DFT results

VSnS<sub>3</sub>Se (P3m1, No. 156) / LDA (remark: another spin order may be lower) / net magnetic moment 1.02 μB/formula unit
VAu4 (I4/m) / AM05 (remark: not the ground state) / net magnetic moment 1.90 μB/formula unit
CsCu5S3 (Pmma) / r2SCAN+rVV10 / net magnetic moment 0.00 μB/formula unit
SrAu<sub>5</sub> (P6/mmm, No. 191) / r2SCAN+rVV10 / net magnetic moment 0.00 μB/formula unit